DFT results

Within r²SCAN, Sr₄Ru₂O₉ [P321] is found to have a volume of the unit cell of 654.3 Å³ and a number of formula units Z of 3.